DFT results

r2SCAN predicts that the orthorhombic CaRh3Si2 (010) surface (Imma, #74) has a surface energy of 1.83 J/m².
r2SCAN+rVV10 predicts that Ga2Se2S (Imm2) has a calculated direct band gap of 1.88 eV.
r2SCAN predicts that tetragonal Mn3Si (I4/mmm, #139) has a G of 101 GPa, a Young's modulus of 247 GPa, a lateral contraction ratio ν of 0.23, a volumetric mass density of 6.66 g/cm3, a B of 150 GPa and an A_U of 0.67. As measured, Mn3Si (β) has a density of 6.6 g/cm³ (phase stable above 600°, X-ray).
r2SCAN predicts that monoclinic TaW (Cm, #8) has a density of states at the Fermi energy of 0.69 per eV per atom.
r2SCAN+rVV10 with HSE06 band edges gives hexagonal Al5C3N (0001) covered by cubic TiN (100) (remark: this method failed a lab check: a barrier's change between two metals on one substrate) an n-type Schottky barrier of 0.461 eV and a p-type Schottky barrier of 1.84 eV.
r2SCAN gives hexagonal CaNi2Al9 (P6/mmm, #191) an absorptive part of the interband relative permittivity at 3 eV of 19 and an absorptive part of the interband relative permittivity at 5 eV of 5.5.
r2SCAN predicts that LiLuCu2As2 (P-3m1) has an optical reflectivity R at 450 nm of 45 %, an optical reflectivity R at 550 nm of 44 %, an optical reflectivity R at 633 nm of 47 % and an optical reflectivity R at 650 nm of 47 %.
r2SCAN gives Ba3Sr2CaO6 (P-62m) a volume per atom of 18.2 Å³ per atom.